Computed values

## Li8O(BO3)2 in C2/c
r²SCAN results
calculated band gap: 5.14 eV

## monoclinic FeNbO4 in P2/c
r²SCAN results
calculated band gap: 1.75 eV
lab value: optical gap = 2.04 eV (monoclinic, powder, diffuse reflectance)

## A15 V3Ir
BLYP results
calculated band gap: 0.00 eV
lab value: band gap = 0 eV (A15, a metal, no gap)

## Fr2GeH6 in Fm-3m, cubic
DD-r²SCANH with spin-orbit coupling results
calculated band gap: 3.58 eV

## MoSeTe, 2D form, two layers, turned 180°, Te over Mo
HSE results
calculated band gap: 1.17 eV

## TbBiTe3 in R3m, rhombohedral
HSE results
remark: 4f levels left out
calculated band gap: 1.43 eV

## ordered Sc0.5Al0.5N in R-3m, rhombohedral
HSE results
calculated band gap: 1.58 eV

## antifluorite Na2O, -2% uniaxial strain along [001]
LAK results
calculated band gap: 2.79 eV